| Formula | Symmetry | Theory | Result |
|---|---|---|---|
| LuPdAu3 | Cm | PET-OMat-S (machine-learned potential) | unit cell volume (Z = 2) 183.6 Å³ |
| HfSi4C5 | Cm | PBEsol | unit cell volume 224.9 Å³; number of formula units Z 2 |
| Sr6Ir3Zn2Cd | Cm | MACE-MPA-0 (machine-learned potential) | unit cell volume (24 atoms) 816.9 Å³ |
| ZnP8Te | P21/m | r2SCAN+rVV10 | unit cell volume (60 atoms) 1328 Å³ |